First-principles data

Compound; Space group; System; Method; Remark; 900 K Seebeck coefficient when doped to 1e+18 carriers per cubic centimeter [μV K⁻¹]; 900 K Seebeck coefficient when doped to 1e+19 carriers per cubic centimeter [μV K⁻¹]; 900 K Seebeck coefficient when doped to 1e+20 carriers per cubic centimeter [μV K⁻¹]; 900 K Seebeck coefficient when doped to 1e+21 carriers per cubic centimeter [μV K⁻¹]
orthorhombic Sc4O4Se3; No. 38; mobile holes (h⁺); r²SCAN+SOC; The undoped crystal's own electrons and holes change the coefficient by 10 μV/K or more up to 10¹⁸ per cm³ at 900 K, and the second set's often at heavier doping and lower temperature too. Those values hang on the gap, and on giving electrons and holes the same relaxation time. r2SCAN usually makes a gap too narrow. HSE06 gives these bands a gap of 1.39 eV; 391; 484; 292; 110
Ge2S3; Pnma; holes; HSE06+SOC; -; 350; 449; 260; 85